DFT results

| formula | space group | method | remark | result |
|---|---|---|---|---|
| Mg3Mn3Se4Te2 | No. 156 | HSE06 | not the ground state | unit-cell volume 342.1 Å³; number of atoms in the cell 12 |
| SrCa2 | No. 139 | r²SCAN | - | cell volume V (6 atoms) 284.5 Å³ |